Calculated properties

compound  symmetry  case  theory  remark  result
SrPdH6  R-3m  -0.75% uniaxial strain along [0001]  WC  -  energy relative to the unstrained cell 0.085 meV/atom; uniaxial stress, positive in tension -0.380 GPa
a-Si₀.₉₂Mg₀.₀₈O₁.₉₂  -  -  r²SCAN+rVV10  a learned potential made the glass; the cells have voids  Cahill-Pohl minimum thermal conductivity at 300 K 1.1 W/(m K); Cahill-Pohl minimum thermal conductivity at high temperature 1.2 W/(m K); longitudinal speed of sound 5.91 km/s; transverse speed of sound 3.59 km/s
LaFe2Ga  Pmma  -  r²SCAN  -  resistivity times mean free path along worst axis 23.8 ×10⁻¹⁶ Ω m²; spin polarisation of current 59 %
MnSi (manganese silicide)  P4/mmm  double counting: fixed, bands: r2scan, kelvin: 600, wavelength: 5000  r²SCAN+DMFT at 600 K with a fixed double counting, paramagnetic, from the conductivity under 0.5 eV  -  plasma energy of the conductivity under 0.5 eV by DMFT 5.72 eV